First-principles data

crystal; space group; system; functional; remark; result
ordered Cd0.5Zn0.5O; Pna2_1; at T = 300 K; DFT-r2SCAN; -; "lattice thermal conductivity (a) 7.7 W/(m K); lattice thermal conductivity (b) 8.2 W/(m K); lattice thermal conductivity (c) 10 W/(m K)"
intermetallic Ca5Cu2Ga; I4/mcm; -; DFT-r2SCAN; -; resistivity times mean free path along worst axis 31.7 ×10⁻¹⁶ Ω m²
magnesium hydrogen selenite; P2_1/c; positive charge carriers (holes); HSE06 with spin–orbit coupling; The holes are so heavy that they may hop rather than move in bands, which the calculation assumes; "Seebeck coefficient at 300 K (doping 1e+18 per cm³) 770 μV/K; Seebeck coefficient at 300 K (doping 1e+19 per cm³) 572 μV/K; Seebeck coefficient at 300 K (doping 1e+20 per cm³) 374 μV/K; Seebeck coefficient at 300 K (doping 1e+21 per cm³) 177 μV/K"
intermetallic SrCaPd; P2_1/c; -; DFT-r2SCAN; -; volume 31.8 Å³ per atom
Li2TlCl3 (lithium thallium chloride); Immm; -; DFT-PBEsol; -; "lowest optical phonon at the zone centre (negative if imaginary) 40.69 cm⁻¹; mean electronic relative permittivity 3.643; long-wavelength refractive index (mean over directions) 1.909"
intermetallic TaNi; P4/nmm; biaxially strained by +1.5% in the (001) plane; DFT-r2SCAN; without LO-TO splitting; highest zone-center phonon 222 cm⁻¹
Ca2SnVO6 (calcium tin vanadium oxide); P2_1/c; at T = 300 K; r2SCAN+U; -; "lattice thermal conductivity 6.1 W/(m K); isotopically pure lattice thermal conductivity 6.2 W/(m K); lattice thermal conductivity in 100 nm grains 4.4 W/(m K); lattice thermal diffusivity 2.2 mm²/s; isochoric heat capacity 2.81 MJ/(m³ K); heat capacity weighted anharmonic linewidth percent of frequency 2.0"
ordered Ga1.5Al0.5O3; R-3; positive charge carriers (holes); HSE06 with spin–orbit coupling; -; "Seebeck coefficient at 600 K (doping 1e+18 per cm³) 815 μV/K; Seebeck coefficient at 600 K (doping 1e+19 per cm³) 616 μV/K; Seebeck coefficient at 600 K (doping 1e+20 per cm³) 419 μV/K; Seebeck coefficient at 600 K (doping 1e+21 per cm³) 227 μV/K"
intermetallic La3In7; Cmmm; -; DFT-r2SCAN; -; formation energy -0.59 eV per atom
intermetallic LaAuGa; P-6m2; -; DFT-r2SCAN; -; "unscreened plasma energy of free electrons 2.91 eV; least unscreened plasma energy over polarisations 2.84 eV; lowest plasmon 12.35 eV; plasmonic quality −ε1/ε2 at 633 nm 0.04; sunlight absorbed by an opaque piece 45 %; daylight through a 10 nm film 28 %"
SrCu2Al; R-3m; -; DFT-PBEsol; -; lowest optical phonon at the zone centre (negative if imaginary) 75.97 cm⁻¹
intermetallic La5In2Sn2; Cmce; -; DFT-r2SCAN; -; "nearest neighbours (Sn–Sn) 2.97 Å; nearest neighbours (La–Sn) 3.32 Å; nearest neighbours (La–In) 3.33 Å"